According to r²SCAN+rVV10, K3NaSn3Se8 (P4/nbm) has a volume of the unit cell of 899.7 Å³ and a number of formula units Z of 2.

At the r²SCAN level, TiAs2O7 (C2/c) shows a unit cell volume of 505.2 Å³, a number of atoms in the cell of 40 and a volume per atom of 12.63 Å³.

At the r²SCAN level, PtAl (P-6m2) shows a volume of the conventional unit cell (Z = 1) of 29.99 Å³.

According to r²SCAN, Na5Mg3Mn2Se10 (C2/m) has a unit-cell volume of 874.4 Å³ and a number of atoms in the cell of 40.

At the GGA-PBEsol level, TmCd3 (Pm-3m) shows a unit-cell volume of 93.12 Å³ and a number of formula units Z of 1.

According to GGA-PBEsol, CaHfAu10 (P6/mmm) has a cell volume V of 233.6 Å³ and a number of atoms in the cell of 12.

According to GGA-PBEsol, Ti3MoAl2 (P4/mmm) has a unit cell volume of 94.45 Å³, a number of atoms in the cell of 6 and a volume per atom of 15.74 Å³.

According to SevenNet-l3i5 (machine-learned potential), Li2BiSbS4 (Pmma) has a unit cell volume of 350.4 Å³ and a number of atoms in the cell of 16.

At the optB88-vdW level, ErPt2 (Fd-3m) shows a unit cell volume of 448.1 Å³ and a number of formula units Z of 8.

According to PET-OMat-S (machine-learned potential), Hf4FeSi (P4/mcc) has a conventional cell volume of 223.2 Å³ and a number of formula units Z of 2.

According to rev-vdW-DF2, Pb2SnO3 (P2_1/m) has a volume of the unit cell (12 atoms) of 235.9 Å³.

At the r²SCAN level, Sc5TiN6 (C2/m) shows a unit cell volume of 263.3 Å³, a number of formula units Z of 2 and a volume per atom of 10.97 Å³.